formula & symmetry & functional & absorption cross section per unit volume of a small sphere in water from 400 to 700 nm [μm²/μm³] & absorption cross section per unit volume of a small sphere in water from 700 to 1350 nm [μm²/μm³] \\
\hline
Ag1 Br6 O2 Os2 & Cm, No. 8 & r²SCAN+rVV10 & 22 & 5.5 \\
La2 Pd3 & Cmce, No. 64 & r²SCAN & 14 & 6.1 \\
Ge4 Pd4 Sr3 & Immm, No. 71 & r²SCAN & 30 & 9.2 \\
Au9 Ca3 In2 & Immm, No. 71 & r²SCAN & 28 & 3.6 \\
Ga4 Ir2 Sc1 Y1 & Amm2, No. 38 & r²SCAN & 18 & 5.9 \\
Al1 B2 Ni6 & Immm, No. 71 & r²SCAN & 20 & 4.7 \\
ScNi2Al & Fm-3m & r²SCAN & 20 & 7.7 \\
Ag5 Li5 Sr2 & Pmmm, No. 47 & r²SCAN & 48 & 3.3 \\
Ge3 Nb4 W1 & I4/mcm, No. 140 & r²SCAN & 11 & 4.0 \\
Pd1 Sc1 Si2 & Cmcm, No. 63 & r²SCAN & 15 & 5.8 \\
Al9 Mg1 Pd2 & I4$_1$/amd, No. 141 & r²SCAN & 9.2 & 2.5 \\
N4 Ti3 V1 & Pm$\bar{3}$m, No. 221 & r²SCAN & 35 & 4.4 \\